Calculations on orthorhombic MgCdB₄ [Pmmm] with HSE06 (remark: doubtful: it includes the strain energy of another functional's geometry) yield a mixing enthalpy with respect to P6/mmm MgB₂ and P6/mmm CdB₂ of 9.695 meV atom⁻¹.